- FrS3 (P-1): r²SCAN+rVV10 energy above the hull (EAH) 0.0 meV/atom, density ρ 4.21 g cm⁻³, formation energy E_f calculated with spin–orbit coupling (SOC) -0.655 eV atom⁻¹